| Crystal | Symmetry | Theory | Result |
|---|---|---|---|
| I41/amd In2S3(001) on F-43m AlAs(100) | - | r²SCAN+rVV10 with HSE06 band edges | valence band step from AlAs to In2S3 -0.203 eV; conduction band step from AlAs to In2S3 -0.251 eV |
| CsBaMoF6 | Imma, no. 74 | r²SCAN+U | electron density-of-states effective mass 1.0 mₑ; CB effective density of states at room temperature 2.6e+19 cm^-3; spacing of the two lowest conduction bands in the spin channel of the CBM 0.89 eV; absolute energy difference between the majority- and minority-spin conduction band edges 0.65 eV; density-of-states mass m_d* for holes 21 mₑ; 300 K effective density of valence-band states N_V 2.5e+21 cm^-3 |